Q: What does DFT-r2SCAN give for Mg4PtGa3 (Pmm2)?
A: The N_5d(EF) of Pt in states/(eV·Pt atom) is 0.20, the N_4s(EF) of Ga in states/(eV·Ga atom) is 0.058 and the N_4p(EF) of Ga in states/(eV·Ga atom) is 0.47.

Task: estimate the r2SCAN+rVV10 result for orthorhombic As2 Ba1 Na1 (Pnma).
Answer: N_5d(EF) of Ba in states/(eV·Ba atom) 0.13, N_4s(EF) of As in states/(eV·As atom) 0.028 and N_4p(EF) of As in states/(eV·As atom) 0.34

Task: estimate the DFT-r2SCAN result for orthorhombic Ni1 Sn3 Sr1 (Cmmm).
Answer: N_4d(EF) of Sr in states/(eV·Sr atom) 0.35, N_3d(EF) of Ni in states/(eV·Ni atom) 0.47, N_5s(EF) of Sn in states/(eV·Sn atom) 0.031 and N_5p(EF) of Sn in states/(eV·Sn atom) 0.29

Q: What does DFT-r2SCAN give for monoclinic Ba1 In2 Sn1 (P2₁/m)?
A: The N_5d(EF) of Ba in states/(eV·Ba atom) is 0.42, the N_5s(EF) of In in states/(eV·In atom) is 0.075, the N_5p(EF) of In in states/(eV·In atom) is 0.29, the N_5s(EF) of Sn in states/(eV·Sn atom) is 0.044 and the N_5p(EF) of Sn in states/(eV·Sn atom) is 0.20.

Q: What does r2SCAN+rVV10 give for monoclinic ordered GeTe₀.₅Se₀.₅ (Pm)?
A: The N_4s(EF) of Ge in states/(eV·Ge atom) is 0.001, the N_4p(EF) of Ge in states/(eV·Ge atom) is 0.003, the N_5s(EF) of Te in states/(eV·Te atom) is 0.00, the N_5p(EF) of Te in states/(eV·Te atom) is 0.002 and the N_4p(EF) of Se in states/(eV·Se atom) is 0.001.

Q: What does DFT-r2SCAN give for monoclinic As4 Hf1 Ni3 Pd1 Ti1 Zr1 (Pm)?
A: The N_5d(EF) of Hf in states/(eV·Hf atom) is 0.18, the N_4d(EF) of Zr in states/(eV·Zr atom) is 0.18, the N_3d(EF) of Ti in states/(eV·Ti atom) is 0.38, the N_3d(EF) of Ni in states/(eV·Ni atom) is 0.15, the N_4d(EF) of Pd in states/(eV·Pd atom) is 0.062 and the N_4s(EF) of As in states/(eV·As atom) is 0.004.

Q: What does DFT-r2SCAN give for rhombohedral Bi2 Ti3 (R3̄m)?
A: The N_3d(EF) of Ti in states/(eV·Ti atom) is 0.71, the N_6s(EF) of Bi in states/(eV·Bi atom) is 0.009 and the N_6p(EF) of Bi in states/(eV·Bi atom) is 0.17.

Q: What does DFT-r2SCAN give for tetragonal Ba1 Ga3 In1 (I4mm)?
A: The N_5d(EF) of Ba in states/(eV·Ba atom) is 0.23, the N_5s(EF) of In in states/(eV·In atom) is 0.012, the N_5p(EF) of In in states/(eV·In atom) is 0.25, the N_4s(EF) of Ga in states/(eV·Ga atom) is 0.065 and the N_4p(EF) of Ga in states/(eV·Ga atom) is 0.26.

Q: What does DFT-r2SCAN give for tetragonal O16 Rh3 Sr8 Ta1 (I4̄)?
A: The N_4d(EF) of Sr in states/(eV·Sr atom) is 0.026, the N_4d(EF) of Rh in states/(eV·Rh atom) is 1.25, the N_5d(EF) of Ta in states/(eV·Ta atom) is 0.019 and the N_2p(EF) of O in states/(eV·O atom) is 0.15.

Task: estimate the r2SCAN+U result for triclinic Ca2 Mn1 O6 V1 (P1̄).
Answer: N_3d(EF) of Ca in states/(eV·Ca atom) 0.001, N_3d(EF) of Mn in states/(eV·Mn atom) 0.060, N_3d(EF) of V in states/(eV·V atom) 0.020 and N_2p(EF) of O in states/(eV·O atom) 0.012

Task: estimate the DFT-r2SCAN result for tetragonal Cu2 Nb1 Sn4 Zr1 (P4mm).
Answer: N_4d(EF) of Zr in states/(eV·Zr atom) 0.55, N_4d(EF) of Nb in states/(eV·Nb atom) 0.69, N_3d(EF) of Cu in states/(eV·Cu atom) 0.049, N_5s(EF) of Sn in states/(eV·Sn atom) 0.008 and N_5p(EF) of Sn in states/(eV·Sn atom) 0.11

Q: What does DFT-r2SCAN give for La10Ge3Sb3 (P-62m)?
A: The N_5d(EF) of La in states/(eV·La atom) is 0.89, the N_4f(EF) of La in states/(eV·La atom) is 0.075, the N_4s(EF) of Ge in states/(eV·Ge atom) is 0.010, the N_4p(EF) of Ge in states/(eV·Ge atom) is 0.15, the N_5s(EF) of Sb in states/(eV·Sb atom) is 0.010 and the N_5p(EF) of Sb in states/(eV·Sb atom) is 0.089.

Q: What does DFT-r2SCAN give for trigonal Mg6 Pd2 Rh1 (P3̄m1)?
A: The N_4d(EF) of Rh in states/(eV·Rh atom) is 0.57 and the N_4d(EF) of Pd in states/(eV·Pd atom) is 0.18.

Q: What does DFT-r2SCAN give for hexagonal Co1 Ga3 Sc3 Sn2 (P6̄2m)?
A: The N_3d(EF) of Sc in states/(eV·Sc atom) is 0.56, the N_3d(EF) of Co in states/(eV·Co atom) is 0.67, the N_4s(EF) of Ga in states/(eV·Ga atom) is 0.041, the N_4p(EF) of Ga in states/(eV·Ga atom) is 0.13, the N_5s(EF) of Sn in states/(eV·Sn atom) is 0.015 and the N_5p(EF) of Sn in states/(eV·Sn atom) is 0.12.

Q: What does r2SCAN+rVV10 give for tetragonal Bi3 Ca2 La4 N2 (I4/mmm)?
A: The N_3d(EF) of Ca in states/(eV·Ca atom) is 0.051, the N_5d(EF) of La in states/(eV·La atom) is 0.57, the N_4f(EF) of La in states/(eV·La atom) is 0.052, the N_6s(EF) of Bi in states/(eV·Bi atom) is 0.003, the N_6p(EF) of Bi in states/(eV·Bi atom) is 0.13 and the N_2p(EF) of N in states/(eV·N atom) is 0.030.

Q: What does DFT-r2SCAN give for tetragonal In3 La2 (P4/mbm)?
A: The N_5d(EF) of La in states/(eV·La atom) is 0.87, the N_4f(EF) of La in states/(eV·La atom) is 0.085, the N_5s(EF) of In in states/(eV·In atom) is 0.048 and the N_5p(EF) of In in states/(eV·In atom) is 0.33.